Calculated properties

monoclinic Sr6AuZn2 (C2/m); r2SCAN; energy above hull 56 meV/atom; cohesive energy 2.14 eV/atom; states at Fermi level 0.78 per eV per atom; unenhanced Sommerfeld coefficient 16.47 mJ/(mol K²); density 4.17 g/cm³
Ti2AgZnGa2 (P-6m2), at 12 GPa; PBEsol+DMFT; electronic heat capacity coefficient γ 12.198 mJ/(mol K²)